r2SCAN run on orthorhombic Rh₃Pt₃Sn₂ (Pmmm) finished: energy above hull = 3 meV/atom, cohesive energy = 5.34 eV/atom, states at Fermi level = 0.66 per eV per atom, unenhanced Sommerfeld coefficient = 12.48 mJ/(mol K²), density = 15 g/cm³, formation energy with spin-orbit coupling = -0.344 eV/atom
r2SCAN run on tetragonal MgRh₂Al (P4/mmm) finished: energy above hull = 0.0 meV/atom, cohesive energy = 4.94 eV/atom, states at Fermi level = 0.27 per eV per atom, unenhanced Sommerfeld coefficient = 2.52 mJ/(mol K²), density = 7.68 g/cm³
r2SCAN run on orthorhombic Ru₂Sn₃ (Pcca) finished: energy above hull = 0.0 meV/atom, cohesive energy = 4.63 eV/atom, states at Fermi level = 0.04 per eV per atom, unenhanced Sommerfeld coefficient = 0.40 mJ/(mol K²), density = 9.69 g/cm³, formation energy with spin-orbit coupling = -0.147 eV/atom
r2SCAN run on tetragonal Ti₄MnCo₅ (P4/mmm) finished: energy above hull = 19 meV/atom, cohesive energy = 4.95 eV/atom, states at Fermi level = 0.44 per eV per atom, unenhanced Sommerfeld coefficient = 10.5 mJ/(mol K²), density = 6.88 g/cm³
r2SCAN run on orthorhombic Ti₆NbSb (Amm2) finished: energy above hull = 43 meV/atom, cohesive energy = 4.81 eV/atom, states at Fermi level = 0.80 per eV per atom, unenhanced Sommerfeld coefficient = 15.04 mJ/(mol K²), density = 5.87 g/cm³, formation energy with spin-orbit coupling = -0.178 eV/atom
r2SCAN run on NbWRh6 (P-6m2) finished: energy above hull = 0.0 meV/atom, cohesive energy = 6.31 eV/atom, states at Fermi level = 0.61 per eV per atom, unenhanced Sommerfeld coefficient = 11.52 mJ/(mol K²), density = 13.04 g/cm³, formation energy with spin-orbit coupling = -0.426 eV/atom
r2SCAN run on orthorhombic Sc₃IrGa₂AlGe₂ (Amm2) finished: energy above hull = 0.0 meV/atom, cohesive energy = 4.92 eV/atom, states at Fermi level = 0.26 per eV per atom, unenhanced Sommerfeld coefficient = 5.49 mJ/(mol K²), density = 6.79 g/cm³, formation energy with spin-orbit coupling = -0.888 eV/atom
r2SCAN run on Mg2Ir2Al3 (C2/m) finished: energy above hull = 53 meV/atom, cohesive energy = 4.71 eV/atom, states at Fermi level = 0.38 per eV per atom, unenhanced Sommerfeld coefficient = 6.37 mJ/(mol K²), density = 7.17 g/cm³, formation energy with spin-orbit coupling = -0.634 eV/atom
r2SCAN run on hexagonal Ce₃CoAlS₇ (P6₃) finished: energy above hull = 0.0 meV/atom, cohesive energy = 5.29 eV/atom, states at Fermi level = 0.76 per eV per atom, unenhanced Sommerfeld coefficient = 21.4 mJ/(mol K²), density = 4.63 g/cm³
r2SCAN run on tetragonal AcFeCoSi₂ (I-4m2) finished: energy above hull = 47 meV/atom, cohesive energy = 4.91 eV/atom, states at Fermi level = 0.54 per eV per atom, unenhanced Sommerfeld coefficient = 6.40 mJ/(mol K²), density = 7.38 g/cm³, formation energy with spin-orbit coupling = -0.468 eV/atom
r2SCAN run on tetragonal BaPt₂Sb₂ (P4/nmm) finished: energy above hull = 8 meV/atom, cohesive energy = 4.59 eV/atom, states at Fermi level = 0.55 per eV per atom, unenhanced Sommerfeld coefficient = 6.50 mJ/(mol K²), density = 10.52 g/cm³, formation energy with spin-orbit coupling = -0.860 eV/atom; vs experiment: BaPt2Sb2 (monoclinic variant of CaBe2Ge2 type, C2/m): Sommerfeld coefficient 8.6 mJ/(mol K²) (polycrystal)
r2SCAN run on GdCuAl2 (Cmmm) finished: energy above hull = 44 meV/atom, cohesive energy = 4.23 eV/atom, states at Fermi level = 0.44 per eV per atom, unenhanced Sommerfeld coefficient = 4.16 mJ/(mol K²), density = 5.94 g/cm³